First-principles data

[r2SCAN+rVV10] Nb2AuS6 [C2/m, No. 12]: E_form = -0.8 eV atom⁻¹
[r2SCAN+rVV10] Li3PSe4 [P-43m, No. 215]: distance to the convex hull = 57 meV atom⁻¹, E_coh = 3.25 eV atom⁻¹, calculated density = 2.57 g/cm^3